DFT results

[r2SCAN] Ta₂O₅ [No. 59]: electron density-of-states effective mass = 0.96 m_0, conduction-band effective DOS at 300 K = 2.3e+19 cm^-3, splitting between the lowest and second-lowest conduction bands = 0.00 eV, hole effective mass mh* = 2.4 m_0, effective hole mass for density of states calculations = 4.9 m_0, Nv at 300 K = 2.7e+20 cm^-3
[r2SCAN+rVV10] monoclinic ZrO₂(110) on top of TiN(100) (remark: this method missed its lab check): electronic contribution to the film's out-of-plane dielectric constant = 5.00
[HISS] ZrSn₂S₄Se₂ [No. 12], isolated sheet, 1 layer thick: calculated minimum vertical band gap = 2.252 eV, mh* (harmonic average over directions) = 0.463 m_0
[r2SCAN] Li6Ca3MgP2N8 [P1]: bulk modulus B0 = 64 GPa
[r2SCAN] TmCoGa₅ [No. 123], (101) facet, nonmagnetic calculation: surface energy per unit area = 1.40 J m⁻²
[SevenNet-l3i5 (machine-learned potential)] TiNiGe half-Heusler, under uniaxial strain of +0.8% in the [111] direction: average volume per atom = 14.9 Å³ per atom
[r2SCAN] Cu₂SiTe₃ [No. 9], (010) facet: surface energy per unit area = 0.39 J m⁻²
[r2SCAN] Ga₆Cr₄Se₁₅ [No. 8]: calculated dE_g^dir/d ln V = -1.62 eV, logarithmic derivative of the magnetic moment with respect to volume = 0.50, incompressibility K = 45.0 GPa
[r2SCAN+rVV10 shifted to the HSE06 gap] C₁₀H₆CaN₄O₄ [No. 141]: refractive index in the long-wavelength limit = 1.72, high-frequency dielectric constant = 2.95, index of refraction at 589 nm = 1.75, optical anisotropy Δn in the long-wavelength limit = 0.148, birefringence at 589 nm = 0.162, Abbe value = 31
[r2SCAN] Rh₄Zn₃Ge [No. 123]: absorptive part of the interband relative permittivity at 3 eV = 12, absorptive part of the interband relative permittivity at 5 eV = 4.6
[r2SCAN] Ca₂CoIr₂ [No. 71] (remark: metallic, and in good metals electrons carry most of the heat): B/G ratio = 2.42, longitudinal acoustic velocity = 4.30 km s⁻¹, transverse speed of sound = 2.22 km s⁻¹, Debye sound velocity vD = 2.49 km s⁻¹, Debye temperature (ΘD) = 273 K, lower limit of lattice thermal conductivity = 0.66 W/mK
[r2SCAN] Cu₂Co₈Ni [No. 12]: total magnetic moment per atom = 1.40 Bohr magnetons per atom
[r2SCAN + spin-orbit coupling] Ag₂GaAlTe₄ [No. 82], p-type carriers: Seebeck coefficient (1e+18 cm⁻³ doping, 900 K) = 617 uV/K, Seebeck coefficient (1e+19 cm⁻³ doping, 900 K) = 427 uV/K, Seebeck coefficient (1e+20 cm⁻³ doping, 900 K) = 244 uV/K, Seebeck coefficient (1e+21 cm⁻³ doping, 900 K) = 101 uV/K
[optB86b-vdW] Y₂Co₅P₂ [No. 123], (001) in-plane biaxial strain of +3%, no out-of-plane cell relaxation: DOS near EF (about ±0.2 eV) = 0.678 states/eV per atom, electron spin polarization in an energy window around EF = -30.86 %, largest local magnetic moment (spin contribution) = 0.457 μB
[r2SCAN] Ti₂PdPt₉ [No. 123]: plasma frequency = 4.34 eV, RMS Fermi velocity = 3.79 ×10⁵ m/s, resistivity–mean free path product (ρλ) = 11.1 ×10⁻¹⁶ Ω m², ωp,min = 3.18 eV, largest principal plasma frequency = 4.82 eV, resistivity–mean free path product along the best axis = 9.30 ×10⁻¹⁶ Ω m²
[r2SCAN+rVV10] Rb₃La₃PaS₈ [No. 166]: depth of the opposite-spin VBM below the overall VBM = 2.38 eV, spin splitting between the conduction band edges = 0.08 eV